Simulation summary

Rh3Ir2Zn [No. 123]
functional: r²SCAN
E above hull: 42 meV/atom
cohesive energy Ec: 5.46 eV per atom
D(EF): 1.07 per eV per atom
Sommerfeld parameter γ from the bare DOS at EF: 15.12 mJ/(mol K²)
D_calc: 15.21 g cm⁻³
spin-orbit-corrected formation energy per atom: -0.133 eV per atom

LaCr6S8 [No. 148]
functional: r²SCAN
E above hull: 37 meV/atom
cohesive energy Ec: 4.39 eV per atom
D(EF): 0.19 per eV per atom
Sommerfeld parameter γ from the bare DOS at EF: 6.6 mJ/(mol K²)
D_calc: 4.22 g cm⁻³

Zr3In [Pm-3m]
functional: r²SCAN
E above hull: 0.0 meV/atom
cohesive energy Ec: 5.17 eV per atom
D(EF): 0.70 per eV per atom
Sommerfeld parameter γ from the bare DOS at EF: 6.64 mJ/(mol K²)
D_calc: 7.25 g cm⁻³

TaWIr3Co3 [No. 38], at a pressure of 10 GPa
functional: PBEsol+DMFT
Sommerfeld coefficient: 18.472 mJ/(mol K²)

Heusler MgNi2Sb (110), 4.3 Å thick layer
functional: PBEsol+DMFT
Sommerfeld coefficient: 4.428 mJ/(mol K²)

Ni3Ru2Pt4 [No. 12]
functional: r²SCAN
E above hull: 102 meV/atom
cohesive energy Ec: 5.47 eV per atom
D(EF): 1.11 per eV per atom
Sommerfeld parameter γ from the bare DOS at EF: 23.49 mJ/(mol K²)
D_calc: 15.85 g cm⁻³
spin-orbit-corrected formation energy per atom: 0.001 eV per atom

MnNiAu [Imm2]
functional: r²SCAN
E above hull: 97 meV/atom
cohesive energy Ec: 3.94 eV per atom
D(EF): 0.32 per eV per atom
Sommerfeld parameter γ from the bare DOS at EF: 2.28 mJ/(mol K²)
D_calc: 12.17 g cm⁻³
spin-orbit-corrected formation energy per atom: -0.189 eV per atom

amorphous Si52N23H18B7 at 2.011 g/cm³
functional: r²SCAN+rVV10
remark: a learned potential made the glass
S_vib(300 K): 1.67 k_B per atom
zero-point energy per atom: 114 meV/atom